DFT results

When Y6WTe2 (P-62m) is calculated with r²SCAN+rVV10, the colour CIELAB (L*) is 78, the colour CIELAB (a*) is -1, the colour CIELAB (b*) is 12 and the colour CIELAB (C*) is 12.

We ran r2SCAN meta-GGA on ordered CaIn₀.₅Al₀.₅ (Amm2, No. 38) and found that its colour CIELAB (L*) is 81, its colour CIELAB (a*) is 2, its colour CIELAB (b*) is 2 and its colour CIELAB (C*) is 3.

When Sr2IrSn8 (P4/mmm) is calculated with r2SCAN meta-GGA, the colour CIELAB (L*) is 86, the colour CIELAB (a*) is 1, the colour CIELAB (b*) is 4 and the colour CIELAB (C*) is 4.

We ran r2SCAN meta-GGA on NiSc (Pm3̄m, No. 221) and found that its colour CIELAB (L*) is 64, its colour CIELAB (a*) is 7, its colour CIELAB (b*) is -4 and its colour CIELAB (C*) is 8.

When Pd6PtIn2 (Fmmm) is calculated with r2SCAN meta-GGA, the colour CIELAB (L*) is 81, the colour CIELAB (a*) is 1, the colour CIELAB (b*) is 5 and the colour CIELAB (C*) is 5.

When Cu12Ge3Si (P4/mmm) is calculated with r2SCAN meta-GGA, the colour CIELAB (L*) is 89, the colour CIELAB (a*) is 2, the colour CIELAB (b*) is 28 and the colour CIELAB (C*) is 28.

When AuCuZn₂ (I4/mmm, No. 139) is calculated with r2SCAN meta-GGA, the colour CIELAB (L*) is 83, the colour CIELAB (a*) is 6, the colour CIELAB (b*) is 4 and the colour CIELAB (C*) is 8.

When Sr2Pd3Sb (R-3m) is calculated with r2SCAN meta-GGA, the colour CIELAB (L*) is 78, the colour CIELAB (a*) is -3, the colour CIELAB (b*) is 6 and the colour CIELAB (C*) is 6.